Crystal; Symmetry; System; Method; Remark; Result
In2AuCa(0 4 1); Cmcm, #63; -; r2SCAN; -; WF 3.67 eV
BiAuSr; P-6m2, #187; -; r2SCAN; -; θD from the mean sound velocity 158.5 K
NiAg2F8; P2_1/c, #14; -; r2SCAN+U; -; "maximum spin moment within an atomic sphere 1.71 Bohr magnetons; average spin splitting within 1 eV below the valence band maximum 0.014 eV; avg. spin splitting (CBM to CBM + 1 eV) 0.014 eV"
CuCoZr2; P4/mmm, #123; -; r2SCAN; -; "unscreened Drude plasma energy 4.54 eV; lowest plasmon excitation energy 14.42 eV; percentage of solar radiation absorbed by an opaque slab 45 %; luminous transmittance of a 10 nm thick film 34 %; hyperbolic bandwidth 0.00 eV; mean ε2 over 800–2500 nm (interband only, no Drude term) 30"
BaRh6Ge3Si; P-6m2; -; r2SCAN; -; "shear modulus G 80.0 GPa; elastic modulus (E) 208 GPa; transverse contraction ratio 0.30; calculated density 9.55 g cm⁻³; hydrostatic bulk modulus 174 GPa; A^U 0.18"
Sn7Cs24P2Te23; P1, #1; -; HSEsol; -; total magnetic moment per atom 0.00 μB/atom
CdCa2SrO4(01-18); R-3m, #166; -; r2SCAN; -; γ_surf 0.69 J m⁻²
LaAu3Ge2; C2/m; -; r2SCAN; -; "dNN(Au–Ge) 2.52 Å; dNN(La–Au) 3.08 Å; dNN(La–Ge) 3.23 Å"
Np3SrRb4O12; Im-3m, #229; -; r2SCAN+U; -; "principal EFG component Vzz at the Rb site 3.92 ×10²¹ V/m²; EFG asymmetry parameter η at the Rb site 0.00; abs(CQ) for Rb 12.6 MHz; highest nuclear quadrupole resonance frequency of rubidium 6.32 MHz; principal EFG component Vzz at the Sr site 0.00 ×10²¹ V/m²"
RhMgCa2O6; R-3, #148; -; OFR2; not the ground state; total magnetic moment per atom 0.28 μB/atom
Ni2Sr2As2N; C2/m, #12; -; PBEsol; without LO-TO splitting; highest-frequency Γ mode without LO–TO splitting 765 cm⁻¹
Ni8Ga2P; Immm; -; r2SCAN; -; "Ni 3d orbital occupancy per atom 8.9; mean energy of the filled nickel 3d states measured from the Fermi level -1.95 eV; Ga 4s orbital occupancy per atom 1.3; mean energy of the filled gallium 4s states measured from the Fermi level -7.78 eV; Ga 4p orbital occupancy per atom 2.7; mean energy of the filled gallium 4p states measured from the Fermi level -4.05 eV"
Mg3Au4Zn7; C2/m; -; r2SCAN; -; "intraband plasma frequency 6.08 eV; root-mean-square Fermi velocity 10.1 ×10⁵ m/s; figure of merit ρ0λ 14.0 ×10⁻¹⁶ Ω m²; minimum unscreened plasma frequency 5.17 eV; ωp,max 6.76 eV; ρ × λ (best axis) 11.5 ×10⁻¹⁶ Ω m²"
BiBa3O3Cl3; Pnma, #62; -; r2SCAN and r2SCAN+rVV10; -; "ε∞ 3.33; ionic contribution to the dielectric constant 5.85; index of refraction (n) 1.82; birefringence magnitude 0.042; reflectance R (hν < Eg) 0.085; electronic part of the polarisability (αel) 26.3 Å³ per formula unit"
glassy Ge31Te37Se32; -; -; r2SCAN with HSE06's shift; a learned potential made the glass; n(1550 nm) 3.472
Zr5SiSb3; P6_3/mcm, #193; -; r2SCAN; -; "shear modulus G 74.5 GPa; elastic modulus (E) 186 GPa; transverse contraction ratio 0.25; calculated density 7.47 g cm⁻³; hydrostatic bulk modulus 122 GPa; A^U 0.02"
AuSc2Si; Amm2, #38; -; r2SCAN; -; "stiffness coefficient c44 46.0 GPa; stiffness coefficient c55 73.8 GPa; stiffness coefficient c66 82.0 GPa"
Cu2CdSiSe3S; Cm; -; r2SCAN; signs depend on the cell's orientation; "linear EO (Pockels) coefficient r42 -2.75 pm/V; linear EO (Pockels) coefficient r23 -2.31 pm/V; linear EO (Pockels) coefficient r51 1.74 pm/V; linear EO (Pockels) coefficient r13 1.38 pm/V; linear EO (Pockels) coefficient r33 -0.56 pm/V; linear EO (Pockels) coefficient r31 0.17 pm/V"
Nb8MnO7; P4/mmm, #123; -; r2SCAN; -; "calculated density 7.39 g cm⁻³; decomposition energy (negative if stable) 68 meV per atom; E_coh 6.54 eV/atom; DOS at the Fermi level 0.23 per eV per atom"
half-Heusler BiCoHf(1 1 0); -; spin-restricted; r2SCAN; -; γ_surf 1.63 J m⁻²
La3Rh8Bi; R3m; -; r2SCAN; -; "La 5d orbital occupancy per atom 2.2; mean energy of the filled lanthanum 5d states measured from the Fermi level -2.61 eV; La 4f orbital occupancy per atom 0.2; mean energy of the filled lanthanum 4f states measured from the Fermi level -1.74 eV; Rh 4d orbital occupancy per atom 8.3; mean energy of the filled rhodium 4d states measured from the Fermi level -2.27 eV"
Ti5Si2P2(1 1 0); Cmce, #64; terminated by a half-occupied layer of Ti over Ti and Si; r2SCAN; -; Ti surface-atom displacement along the outward normal, referenced to the slab center -0.21 Å
Hf2V3Ni; R-3m; -; r2SCAN; -; theoretical bandgap energy 0.00 eV
V2Li6O7; P-1, #2; -; r2SCAN+U; -; total magnetic moment per atom 0.00 μB/atom